Calculated properties

At the Meep, on r²SCAN level, rock-salt YN (gap: own, wavelength: 365, period: 100, width: 30, height: 150) shows a 365 nm extinction ratio as a wire-grid polarizer of 11.5 dB and a WGP transmittance at 365 nm of 75 %. According to Meep, on r²SCAN, Zr4Co2In5 [P2/m] has a 365 nm extinction ratio as a wire-grid polarizer of 35.7 dB and a WGP transmittance at 365 nm of 65 %. According to Meep, on r²SCAN, Zr6Ru7Ga16 [Fm-3m] has a 365 nm extinction ratio as a wire-grid polarizer of 22.5 dB and a WGP transmittance at 365 nm of 66 %. At the Meep, on r²SCAN+rVV10 level, SrPd3Bi2 [C2/m] shows a 365 nm extinction ratio as a wire-grid polarizer of 23.8 dB and a WGP transmittance at 365 nm of 65 %. According to Meep, on r²SCAN+U with the gap of HSE06, karrooite (MgTi2O5) [Cmcm] has a 365 nm extinction ratio as a wire-grid polarizer of 0.1 dB and a WGP transmittance at 365 nm of 96 %. According to Meep, on r²SCAN, Sc3Se3S [I4132] has a 365 nm extinction ratio as a wire-grid polarizer of 13.4 dB and a WGP transmittance at 365 nm of 73 %. At the Meep, on r²SCAN level, HfAl2 [Fd-3m] shows a 365 nm extinction ratio as a wire-grid polarizer of 33.1 dB and a WGP transmittance at 365 nm of 66 %. According to Meep, on r²SCAN with the gap of HSE06, CoScTe [F-43m] has a 365 nm extinction ratio as a wire-grid polarizer of 53.2 dB and a WGP transmittance at 365 nm of 58 %. According to Meep, on r²SCAN, Ta2W3Si10 [I4/mmm] (gap: HSE06, wavelength: 365, period: 100, width: 26, height: 150) has a 365 nm extinction ratio as a wire-grid polarizer of 54.6 dB and a WGP transmittance at 365 nm of 68 %.